DFT results

According to r2SCAN, Mo4 Pd1 Ta5 (P4/mmm, no. 123) has a cell volume per atom of 16.7 Å³ per atom.
At the r2SCAN+rVV10 level, F1 Ir1 Se2 (R3m, no. 160) shows a cell volume per atom of 20.3 Å³ per atom.